DFT results

compound & symmetry & theory & result \\
\hline
TiV$_3$Sb$_2$(PO$_4$)$_6$ & P1 & r2SCAN+U & unit cell volume 475.6 Å³; number of atoms in the cell 36 \\
Te2Se & P63mc & DFT-LDA & cell volume 168.9 Å³; number of atoms in the cell 6; volume per atom 28.14 Å³ \\
ordered Fr$_4$Hf$_{0.5}$Zr$_{0.5}$Te$_4$ & #38 & GGA-PBEsol & cell volume V (36 atoms) 1843 Å³ \\
Pb$_4$Zn$_2$Se$_3$Te$_3$ & C2/m & SevenNet-0 (machine-learned potential) & unit-cell volume (24 atoms) 714.6 Å³ \\
LaAu4 & I4/mmm & MS-B86bl & unit cell volume (Z = 2) 212.9 Å³ \\
LaAuSO$_2$ & P2$_1$ & HSE06 hybrid DFT & cell volume 204.5 Å³; number of formula units Z 2 \\
Th$_2$Zn$_{17}$ & R-3m & r2SCAN meta-GGA & conventional cell volume (hexagonal axes, Z = 3) 909.1 Å³; volume per atom 15.95 Å³ \\
layered Cs$_3$Sb$_2$I$_9$ & - & BEEF-vdW & unit cell volume 717.2 Å³; number of atoms in the cell 14 \\
SrAl$_2$O$_4$ & P2$_1$/m & r2SCAN meta-GGA & unit cell volume (14 atoms) 155.4 Å³; volume per atom 11.10 Å³ \\
BaLaHfTaO$_4$N$_2$ & Cmc2$_1$ & r2SCAN+rVV10 & unit cell volume (Z = 4) 581.6 Å³ \\
Ba(OH)2 & Cc & r2SCAN+rVV10 & unit cell volume 240.4 Å³; number of atoms in the cell 20; volume per atom 12.02 Å³ \\
TaSiC$_2$ & P3m1 & MACE-MPA-0 (machine-learned potential) & unit cell volume 98.21 Å³; number of atoms in the cell 8; volume per atom 12.28 Å³ \\
KCuS & Cmcm & HSE06 hybrid DFT & volume of the conventional unit cell 263.0 Å³; number of formula units Z 4 \\
Li$_3$Zn$_2$SbO$_6$ & C2/m & DFT-LDA & cell volume V 222.6 Å³; number of atoms in the cell 24 \\
MnGaGe & P4/nmm & r2SCAN+rVV10 & unit-cell volume (Z = 2) 92.72 Å³ \\
LuZnTlC2 & P-4m2 & GGA-PBE & unit cell volume 91.92 Å³; number of atoms in the cell 5 \\
SrRu$_2$GaAs & I4mm & PET-OMat-S (machine-learned potential) & cell volume V (10 atoms) 198.4 Å³; volume per atom 19.84 Å³ \\
Cu2MgSiSe2Te2 & Fmm2 & PET-OMat-S+D3(BJ) (machine-learned potential) & unit cell volume 771.9 Å³; number of atoms in the cell 32 \\
Zn$_2$(O$_2$)F$_4$ & C2/m & r2SCAN+rVV10 & unit cell volume 203.2 Å³; number of atoms in the cell 16 \\
La$_{12}$MgSi$_5$ & Immm & r2SCAN meta-GGA & unit cell volume 1123 Å³; number of formula units Z 2 \\
CaPtP & P6$_3$/mmc & r2SCAN+SOC & volume of the unit cell (Z = 2) 119.6 Å³ \\
Cs$_2$TcBr$_6$ & Fm-3m & r2SCAN+rVV10 & cell volume V (36 atoms) 1200 Å³ \\
CdGa4P4S & Cm & GGA-PBEsol & conventional cell volume 417.5 Å³; number of atoms in the cell 20 \\
PbGeCO & P3m1 & rev-vdW-DF2 & cell volume V 64.91 Å³; number of formula units Z 1 \\
PtIrBr$_7$ & P-1 & r2SCAN+rVV10 & volume of the unit cell 482.9 Å³; number of formula units Z 2; volume per atom 26.83 Å³ \\
Y$_2$Sc$_5$GaN$_8$ & P4/mmm & GGA-PBEsol & unit cell volume 189.4 Å³; number of formula units Z 1 \\
ThGa12 & Fm-3m & r2SCAN+SOC & unit-cell volume (52 atoms) 1144 Å³ \\
RbLiAg$_2$Te$_2$ & P-3m1 & GGA-PBEsol & unit cell volume 161.0 Å³; number of formula units Z 1 \\
Cd$_2$BiTaO$_6$ & R-3 & MACE-MPA-0 (machine-learned potential) & volume of the unit cell (hexagonal axes, 30 atoms) 425.9 Å³; volume per atom 14.20 Å³ \\
Ba2GdInSe5 & Cmc21 & BEEF-vdW & cell volume V (36 atoms) 1141 Å³ \\
SnGe5S6 & P2/m & GGA-PBEsol & unit cell volume (Z = 1) 237.4 Å³; volume per atom 19.78 Å³ \\
Ru$_3$Al & Fm-3m & revTPSS & cell volume V (16 atoms) 217.8 Å³ \\